When MgNiCuZn in F-43m is calculated with r2SCAN meta-GGA, the unscreened plasma energy of the conduction electrons is 7.62 eV, the lowest volume plasmon energy Ep is 13.51 eV, the negative of the ratio of the real to the imaginary part of the permittivity at 633 nm is 0.58, the solar energy absorption of an opaque layer is 29 %, the daylight transmission at 10 nm thickness is 36 % and the mean ε2 over 800–2500 nm (interband only, no Drude term) is 9.8.
We ran r2SCAN meta-GGA on Ir9In5B4 in P-62m and found that its unscreened plasma energy of the conduction electrons is 3.74 eV, its lowest bare plasma energy over all polarisations is 3.56 eV, its lowest volume plasmon energy Ep is 15.52 eV, its solar energy absorption of an opaque layer is 44 %, its daylight transmission at 10 nm thickness is 25 % and its width of the hyperbolic region is 0.00 eV.
We ran r2SCAN meta-GGA on NiPd2Pt in P4/mmm and found that its unscreened plasma energy of the conduction electrons is 6.42 eV, its lowest bare plasma energy over all polarisations is 5.58 eV, its negative of the ratio of the real to the imaginary part of the permittivity at 633 nm is 0.98, its solar energy absorption of an opaque layer is 24 %, its daylight transmission at 10 nm thickness is 23 % and its width of the hyperbolic region is 0.00 eV.
When Sr2NiPt3Ge4 in P-4m2 is calculated with r2SCAN meta-GGA, the unscreened plasma energy of the conduction electrons is 4.60 eV, the lowest bare plasma energy over all polarisations is 2.84 eV, the lowest volume plasmon energy Ep is 13.45 eV, the negative of the ratio of the real to the imaginary part of the permittivity at 633 nm is 0.74, the solar energy absorption of an opaque layer is 36 % and the daylight transmission at 10 nm thickness is 38 %.
We ran r2SCAN+rVV10 on IrPtBi4 in P2/m and found that its unscreened plasma energy of the conduction electrons is 6.76 eV, its lowest bare plasma energy over all polarisations is 6.06 eV, its lowest volume plasmon energy Ep is 16.29 eV, its negative of the ratio of the real to the imaginary part of the permittivity at 633 nm is 0.29, its solar energy absorption of an opaque layer is 31 % and its daylight transmission at 10 nm thickness is 20 %.
We ran r2SCAN meta-GGA on Sr2Rh3PdAs4 in P-4m2 and found that its unscreened plasma energy of the conduction electrons is 4.18 eV, its lowest bare plasma energy over all polarisations is 2.86 eV, its lowest volume plasmon energy Ep is 15.80 eV, its negative of the ratio of the real to the imaginary part of the permittivity at 633 nm is 0.48, its solar energy absorption of an opaque layer is 41 % and its daylight transmission at 10 nm thickness is 44 %.
We ran r2SCAN meta-GGA on Nb2Ni4Zn3 in P-3m1 and found that its unscreened plasma energy of the conduction electrons is 3.39 eV, its lowest bare plasma energy over all polarisations is 3.24 eV, its lowest volume plasmon energy Ep is 15.35 eV, its solar energy absorption of an opaque layer is 44 %, its daylight transmission at 10 nm thickness is 18 % and its width of the hyperbolic region is 0.00 eV.
When Mg14GaSn in P4/mmm is calculated with r2SCAN meta-GGA, the unscreened plasma energy of the conduction electrons is 6.72 eV, the lowest bare plasma energy over all polarisations is 6.63 eV, the lowest volume plasmon energy Ep is 11.59 eV, the negative of the ratio of the real to the imaginary part of the permittivity at 633 nm is 1.9, the solar energy absorption of an opaque layer is 14 % and the daylight transmission at 10 nm thickness is 20 %.
When Y3Pd3Ga in C2/m is calculated with r2SCAN meta-GGA, the unscreened plasma energy of the conduction electrons is 3.12 eV, the lowest bare plasma energy over all polarisations is 2.06 eV, the lowest volume plasmon energy Ep is 12.45 eV, the negative of the ratio of the real to the imaginary part of the permittivity at 633 nm is 0.39, the solar energy absorption of an opaque layer is 41 % and the daylight transmission at 10 nm thickness is 35 %.
When Sc2ZrZn3 in P4/mmm is calculated with r2SCAN meta-GGA, the unscreened plasma energy of the conduction electrons is 3.39 eV, the lowest bare plasma energy over all polarisations is 2.92 eV, the lowest volume plasmon energy Ep is 13.99 eV, the solar energy absorption of an opaque layer is 48 %, the daylight transmission at 10 nm thickness is 24 % and the width of the hyperbolic region is 0.00 eV.
We ran r2SCAN+rVV10 on Ba2ZnBi3 in Pmm2 and found that its unscreened plasma energy of the conduction electrons is 2.88 eV, its lowest bare plasma energy over all polarisations is 2.01 eV, its lowest volume plasmon energy Ep is 9.74 eV, its solar energy absorption of an opaque layer is 55 %, its daylight transmission at 10 nm thickness is 31 % and its width of the hyperbolic region is 0.00 eV.
When NbWB in Cmcm is calculated with r2SCAN meta-GGA, the unscreened plasma energy of the conduction electrons is 4.55 eV, the lowest bare plasma energy over all polarisations is 4.40 eV, the solar energy absorption of an opaque layer is 43 %, the daylight transmission at 10 nm thickness is 19 % and the mean ε2 over 800–2500 nm (interband only, no Drude term) is 37.
When Ca2Pd3As5 in Ibam is calculated with r2SCAN meta-GGA, the unscreened plasma energy of the conduction electrons is 2.79 eV, the lowest bare plasma energy over all polarisations is 1.96 eV, the lowest volume plasmon energy Ep is 16.24 eV, the negative of the ratio of the real to the imaginary part of the permittivity at 633 nm is 0.15, the solar energy absorption of an opaque layer is 44 % and the daylight transmission at 10 nm thickness is 31 %.
When La2Rh4GaSi3 in P-4m2 is calculated with r2SCAN meta-GGA, the unscreened plasma energy of the conduction electrons is 3.79 eV, the lowest bare plasma energy over all polarisations is 2.05 eV, the lowest volume plasmon energy Ep is 15.19 eV, the negative of the ratio of the real to the imaginary part of the permittivity at 633 nm is 0.14, the solar energy absorption of an opaque layer is 42 % and the daylight transmission at 10 nm thickness is 34 %.
We ran r2SCAN meta-GGA on Ir2Pd3 in R-3m and found that its unscreened plasma energy of the conduction electrons is 6.67 eV, its lowest bare plasma energy over all polarisations is 5.45 eV, its negative of the ratio of the real to the imaginary part of the permittivity at 633 nm is 1.0, its solar energy absorption of an opaque layer is 20 %, its daylight transmission at 10 nm thickness is 15 % and its width of the hyperbolic region is 0.00 eV.
When ScZrCoRu in P4mm is calculated with r2SCAN meta-GGA, the unscreened plasma energy of the conduction electrons is 4.18 eV, the lowest volume plasmon energy Ep is 12.70 eV, the solar energy absorption of an opaque layer is 47 %, the daylight transmission at 10 nm thickness is 22 %, the width of the hyperbolic region is 0.00 eV and the mean ε2 over 800–2500 nm (interband only, no Drude term) is 24.
When Ca8Rh3Pd2 in Cmmm is calculated with r2SCAN meta-GGA, the unscreened plasma energy of the conduction electrons is 2.76 eV, the lowest bare plasma energy over all polarisations is 2.51 eV, the lowest volume plasmon energy Ep is 9.57 eV, the negative of the ratio of the real to the imaginary part of the permittivity at 633 nm is 0.48, the solar energy absorption of an opaque layer is 43 % and the daylight transmission at 10 nm thickness is 39 %.
When ordered Sr0.5Ca0.5Ge2 in Immm is calculated with r2SCAN meta-GGA, the unscreened plasma energy of the conduction electrons is 5.30 eV, the lowest bare plasma energy over all polarisations is 3.67 eV, the lowest volume plasmon energy Ep is 12.94 eV, the negative of the ratio of the real to the imaginary part of the permittivity at 633 nm is 0.01, the solar energy absorption of an opaque layer is 45 % and the daylight transmission at 10 nm thickness is 38 %.
When Mn6AlSi in P4/mmm is calculated with r2SCAN meta-GGA, the unscreened plasma energy of the conduction electrons is 3.49 eV, the lowest volume plasmon energy Ep is 17.99 eV, the solar energy absorption of an opaque layer is 44 %, the daylight transmission at 10 nm thickness is 23 % and the mean ε2 over 800–2500 nm (interband only, no Drude term) is 34.
When Ta2Nb2Tc in I4/mmm is calculated with r2SCAN meta-GGA, the unscreened plasma energy of the conduction electrons is 6.68 eV, the lowest bare plasma energy over all polarisations is 5.29 eV, the lowest volume plasmon energy Ep is 14.62 eV, the solar energy absorption of an opaque layer is 36 %, the daylight transmission at 10 nm thickness is 18 % and the width of the hyperbolic region is 0.00 eV.
When Ba3Pd3Sn in Cmcm is calculated with r2SCAN meta-GGA, the unscreened plasma energy of the conduction electrons is 2.21 eV, the lowest bare plasma energy over all polarisations is 1.45 eV, the lowest volume plasmon energy Ep is 9.21 eV, the solar energy absorption of an opaque layer is 48 %, the daylight transmission at 10 nm thickness is 37 % and the width of the hyperbolic region is 0.00 eV.
When YNi2Al5 in I4/mmm is calculated with r2SCAN meta-GGA, the unscreened plasma energy of the conduction electrons is 5.40 eV, the lowest bare plasma energy over all polarisations is 4.37 eV, the lowest volume plasmon energy Ep is 16.28 eV, the solar energy absorption of an opaque layer is 42 %, the daylight transmission at 10 nm thickness is 29 % and the width of the hyperbolic region is 0.00 eV.
We ran r2SCAN meta-GGA on ErNiGe3 in Cmmm and found that its unscreened plasma energy of the conduction electrons is 4.25 eV, its lowest bare plasma energy over all polarisations is 2.56 eV, its lowest volume plasmon energy Ep is 16.75 eV, its solar energy absorption of an opaque layer is 44 %, its daylight transmission at 10 nm thickness is 21 % and its width of the hyperbolic region is 0.00 eV.
We ran r2SCAN meta-GGA on La3Pt in Pnma and found that its unscreened plasma energy of the conduction electrons is 2.10 eV, its lowest bare plasma energy over all polarisations is 2.02 eV, its lowest volume plasmon energy Ep is 10.85 eV, its negative of the ratio of the real to the imaginary part of the permittivity at 633 nm is 0.71, its solar energy absorption of an opaque layer is 34 % and its daylight transmission at 10 nm thickness is 29 %.